First-principles data

| compound | symmetry | system | method | remark | c-axis phonon thermal conductivity κ_ph at T = 300 K [W/m-K] |
|---|---|---|---|---|---|
| AlBN2 | Pm | at 10 GPa | r2SCAN+rVV10 | doubtful: two programs disagree under rev-vdW-DF2 | 136.1 |